Simulation summary

Crystal, Space group, Case, Functional, Remark, me* [m0]
radium magnesium tantalum oxide Ra3MgTa2O9, "P-3m1, trigonal", -, r2SCAN meta-GGA, -, 1.00
BVO4, I41/amd, -, mBJ, -, 2.56
cesium sodium bismuth bromide Cs2NaBiBr6, "Fm-3m, cubic", -, DFT (PBEsol), -, 0.41
C7H6ClNS, P-1, -, r2SCAN+rVV10, -, 6.30
Ce2NI3, C2/m, -, r2SCAN+rVV10, -, 3.00
ZnRbSbCl6, "P312, trigonal", -, MS-B86bl, -, 1.59
francium potassium indium chloride Fr2KInCl6, "Fm-3m, cubic", -, r2SCAN+rVV10, -, 0.55
C14H11N3O2S, "P-1, triclinic", -, r2SCAN+rVV10, -, 5.90
CdTiSO6, P-31c, -, mBJ, -, 1.68
Ca3P2F, "C2/c, monoclinic", -, r2SCAN meta-GGA, -, 1.30
strontium lutetium aluminum oxide Sr6Lu2Al4O15, "C2, monoclinic", -, r2SCAN meta-GGA, -, 0.44
pyrochlore samarium dititanate, -, -, r2SCAN meta-GGA, -, 1.20
SrCaAgSb, F-43m, -, r2SCAN+rVV10, -, 0.17
KTlPaBr6, P-31c, -, r2SCAN+rVV10, -, 18.00
C9H19BN4O5, "Cc, monoclinic", -, r2SCAN+rVV10, -, 1.20
In2Te2S, C2/m, -, r2SCAN+rVV10, -, 0.40
TlNa2PSe4, "I-42m, tetragonal", -, r2SCAN meta-GGA, -, 2.48
Sn2Be2P3As, "C2, monoclinic", -, r2SCAN+SOC, -, 0.33
CrMoSe2S2, P-6m2, -, r2SCAN+rVV10, -, 1.60
lanthanum gallium telluride LaGaTe2, "R-3m, rhombohedral", -, r2SCAN+rVV10, -, 0.53
C8H12MgN2O8, P21/c, -, r2SCAN+rVV10, -, 4.90
C11H16Ag4I4N4, "P2/c, monoclinic", -, r2SCAN+rVV10, -, 1.20
UIn2Br2Cl4, "C2/m, monoclinic", -, r2SCAN+U, -, 29.00
strontium chromium oxide Sr2CrO4, "P21/m, monoclinic", -, r2SCAN+U, -, 6.10
MnLi4Si2O7, "Cc, monoclinic", -, r2SCAN+U, -, 0.55
calcium magnesium tin oxide CaMgSn2O6, "R3, rhombohedral", -, vdW-DF-C09, -, 0.30
Fe3BO3F3, "P63/m, hexagonal", -, r2SCAN+U, -, 0.53
Na3Dy2B3O9, "Amm2, orthorhombic", -, r2SCAN meta-GGA, -, 0.54
potassium sodium mercury arsenide K2Na2HgAs2, "R-3m, rhombohedral", -, r2SCAN meta-GGA, -, 0.26
C4H9FNO3P, "P212121, orthorhombic", -, r2SCAN+rVV10, -, 1.00
C16H4Cl4N4, "P-1, triclinic", at 6 GPa, rVV10, doubtful, 1.01
C10H12N6O4S2, "P-1, triclinic", -, r2SCAN+rVV10, -, 4.20